First-principles data

Crystal & Symmetry & Method & Number of electrons in occupied 4d states per Pd atom & Centroid of the occupied Pd 4d PDOS (E$_{F}$ = 0) [eV] & Number of electrons in occupied 4d states per Ag atom & Centroid of the occupied Ag 4d PDOS (E$_{F}$ = 0) [eV] & Number of electrons in occupied 4s states per Ga atom & Centroid of the occupied Ga 4s PDOS (E$_{F}$ = 0) [eV] \\
\hline
Pd$_{2}$AgGa$_{6}$ & C2/m, monoclinic & r2SCAN meta-GGA & 9.3 & -3.56 & 9.7 & -5.60 & 1.1 & -6.33 \\